Calculated properties

DFT (r2SCAN) run on YCuIn (P-62m, #189) finished: electrons part of thermal expansion = 0.3 ppm/K, mean Gruneisen parameter at 300 K = 1.76, thermal pressure at 300 K = 3.4 MPa/K, zero point swelling = 0.41 % of volume